First-principles data

formula, symmetry, theory, result
monoclinic Co1 Pt1 Se4, P2/m, SOGGA11, density of states within about 0.4 eV of the Fermi level 0.425 states/eV per atom
Sc2WO6, P321, r2SCAN + spin-orbit coupling, valence spin splitting 10 meV; valence spin splitting coefficient α 0.18 eV Å; conduction spin splitting 33 meV; conduction spin splitting coefficient α 0.24 eV Å